We ran mBEEF on the (100) face of Sc2ZrAl5 (I4/mmm) (10.2 Å thick film) (remark: doubtful: it includes the strain energy of another functional's geometry) and found that its surface energy is 1.33 J/m².
When Ti2NiGa2 (P4/mbm) is calculated with r2SCAN, the mean Bader charge (Ti) is 1.28 e, the mean Bader charge (Ni) is -0.80 e and the mean Bader charge (Ga) is -0.88 e.